First-principles data

Sc2NiAl (Pmm2) by r²SCAN => wavelength of the dip in R(λ) 630 nm, reflectance at the dip minimum 45 %